Simulation summary

r2SCAN with HSE06 band edges run on PdSn3 on 3C-SiC(001) (remark: this method failed its lab check) finished: n-type Schottky barrier height = 0.68 eV, p-type Schottky barrier height = 1.54 eV
r2SCAN+rVV10 run on hexagonal Nb2GaC (0001) on hexagonal Ru (0001) finished: work of separation = 5.82 J/m^2, shortest film–substrate distance = 2.54 Å, ΔΦ (Nb2GaC relative to Ru) = -0.35 eV
r2SCAN+U run on CuFeAlO4 (P21) finished: E_hull = 53 meV atom⁻¹, density = 5.03 g/cc
r2SCAN with spin–orbit coupling run on potassium metathiosilicate (P-1, #2) finished: magnitude of the valence-band spin splitting = 0.00 meV, valence-band linear Rashba/Dresselhaus spin-splitting coefficient = 0.00 eV Å, spin splitting of the conduction band = 0.00 meV, CB spin-splitting coefficient α = 0.00 eV Å
DD-r2SCANH run on O5Rb2SSe (P1, #1) finished: calculated VBM–CBM gap = 7.84 eV
r²SCAN run on hollandite KIr4O8 (C2/m) finished: magnetization M = 0.00 μB/atom
HSE06 with spin–orbit coupling run on CaO7Si2Zr (C2, #5), n-type carriers finished: thermoelectric power at 900 K and a carrier density of 1e+18 cm⁻³ = -802 μV K⁻¹, thermoelectric power at 900 K and a carrier density of 1e+19 cm⁻³ = -604 μV K⁻¹, thermoelectric power at 900 K and a carrier density of 1e+20 cm⁻³ = -406 μV K⁻¹, thermoelectric power at 900 K and a carrier density of 1e+21 cm⁻³ = -212 μV K⁻¹
r²SCAN run on AlInSb2 (Cm, #8) finished: volume = 25.6 Å3/atom
r2SCAN+rVV10 run on fcc indium finished: density = 7.43 g/cc, energy relative to competing phases = 0 meV atom⁻¹, E_coh = 2.65 eV per atom, D(EF) = 0.43 per eV per atom [lab value: In (distorted ccp, I4/mmm): density = 7.31 g/cm³; In (tetragonal, I4/mmm): cohesive energy = 2.52 eV per atom]
dielectric-dependent PBE0 run on amorphous Hf0.8Al0.2O1.16N0.5 on 4H-SiC (remark: a learned potential made the glass) finished: calculated Eg,ins = 4.323 eV
r²SCAN run on YCoB2 (Pnma) finished: closest B–B contact distance = 1.69 Å, dNN(Co–B) = 2.14 Å, dNN(Y–B) = 2.60 Å
r²SCAN run on Al3GaN4 (Pm, #6), Al_Ga + Ga_Al antisite pair, charge: 0 finished: energy cost of swapping two nearby atoms = -0.04 eV